Compound; Symmetry; Functional; Result
Fr3TeS; No. 174; PET-MAD-S 1.6 (machine-learned potential); "unit-cell volume 465.1 Å³; number of atoms in the cell 10; volume per atom 46.51 Å³"
YCd2SbO6; No. 146; DFT (PBEsol); volume of the unit cell (hexagonal axes, Z = 3) 392.8 Å³